Computed values

Calculations on zinc-blende CoO (F-43m) with r2SCAN yield a unit cell volume (8 atoms) of 91.20 Å³.
Calculations on triclinic stannous thiocyanate (P1̄) with r²SCAN+rVV10 yield a volume of the unit cell (Z = 2) of 272.9 Å³.
Calculations on Al2B (P-3m1) with LDA yield a cell volume (6 atoms) of 74.38 Å³.
Calculations on tetragonal MgO₂Sn (P4mm) with PBEsol+D3 yield a unit cell volume of 65.86 Å³, a number of formula units Z of 1 and a volume per atom of 16.47 Å³.
Calculations on hexagonal AlNb₂Ni₃ (P6₃/mmc) with r²SCAN+rVV10 yield a unit cell volume (12 atoms) of 158.3 Å³.
With r2SCAN, we obtain for rhombohedral AgAlCs₂F₆ (R3̄m) a unit cell volume (hexagonal axes, Z = 6) of 1042 Å³ and a volume per atom of 17.36 Å³.
Calculations on rhombohedral Cl₈Hf₃Na₂ (R3m) with MACE-MPA-0 (machine-learned potential) yield a cell volume V (hexagonal axes) of 932.1 Å³ and a number of formula units Z of 3.
Calculations on tetragonal CuO₆PoSr₂ (I4/m) with r2SCAN yield a conventional cell volume (20 atoms) of 264.8 Å³.